Q: What does B1WC give for NaNbS2 (space group No. 187) (biaxially strained by -3% in the (0001) plane)?
A: The computed bandgap is 1.3 eV.

Q: What does PET-OMat-S (machine-learned potential) give for ScRuCoIn (space group No. 216)?
A: The lowest q = 0 optical phonon frequency ν_opt (minus sign if imaginary) is 141.3 1/cm.